α-As₂Te₃
functional: r2SCAN+D3(BJ)+SOC
cell volume (20 atoms): 582.6 Å³
volume per atom: 29.13 Å³

Ge₅Sn₃ (R3m)
functional: HSE06
unit cell volume (hexagonal axes): 657.1 Å³
number of formula units Z: 3
volume per atom: 27.38 Å³

Mg₂Hg₄SeTe₅ (Cm)
functional: SevenNet-l3i5 (machine-learned potential)
unit cell volume (24 atoms): 844.4 Å³

Pt₃Cs₂Te₂O₁₂ (P1̄)
functional: r2SCAN
unit cell volume (Z = 1): 357.6 Å³

NbTiS₄ (C2/m)
functional: rev-vdW-DF2
unit-cell volume (12 atoms): 227.0 Å³

MoNb₂ (P4/mmm)
functional: r2SCAN
unit cell volume: 102.6 Å³
number of atoms in the cell: 6

AlRuMg (Pmmm)
functional: r2SCAN
unit cell volume: 54.78 Å³
number of formula units Z: 1

Ag4AlSnSb2 (P-4m2)
functional: PET-MAD-S 1.6 (machine-learned potential)
unit-cell volume (8 atoms): 171.2 Å³
volume per atom: 21.40 Å³

TlNa₂BO₃ (Pmmn)
functional: r2SCAN
conventional cell volume (Z = 2): 189.6 Å³
volume per atom: 13.54 Å³

Sn₄PtS₈Se₂ (P3m1)
functional: rev-vdW-DF2
volume of the unit cell: 339.7 Å³
number of formula units Z: 1
volume per atom: 22.65 Å³

ZrTaCSn (P3m1)
functional: OFR2
conventional cell volume (Z = 4): 264.8 Å³

VNiSi3 (Cmmm)
functional: r2SCAN
volume of the unit cell (20 atoms): 283.5 Å³

AuCs (Pm3̄m)
functional: PET-OMAD-S (machine-learned potential)
cell volume V: 71.93 Å³
number of formula units Z: 1

WHfO₄ (P4/nmm)
functional: r2SCAN
cell volume: 123.3 Å³
number of atoms in the cell: 12

HfAgF₇ (P2₁)
functional: r2SCAN+rVV10
unit-cell volume: 228.4 Å³
number of atoms in the cell: 18
volume per atom: 12.69 Å³

NiRu₂ (P3̄m1)
functional: LDA
volume of the unit cell (3 atoms): 36.90 Å³

LuInS2 (R3m)
functional: PBEsol
cell volume V (hexagonal axes): 281.9 Å³
number of atoms in the cell: 12
volume per atom: 23.49 Å³

Mo₂NbTa (P4/mmm)
functional: r2SCAN
volume of the unit cell: 66.59 Å³
number of formula units Z: 1

Mn₂Na₃Se₄ (C2/c)
functional: r2SCAN+rVV10
cell volume: 845.6 Å³
number of atoms in the cell: 36

HfMnCsAsS₂ (Cmcm)
functional: r2SCAN
unit cell volume: 627.6 Å³
number of formula units Z: 4
volume per atom: 26.15 Å³

TaZrSb (I4/mmm)
functional: r2SCAN
volume of the unit cell: 252.8 Å³
number of atoms in the cell: 12

VIr5 (Cmmm)
functional: r2SCAN
unit cell volume: 167.4 Å³
number of formula units Z: 2

HfCaSb (P4/nmm)
functional: HSE06
volume of the unit cell (Z = 2): 157.4 Å³

PtLaZn (P4/nmm)
functional: PBEsol
unit cell volume (Z = 2): 127.2 Å³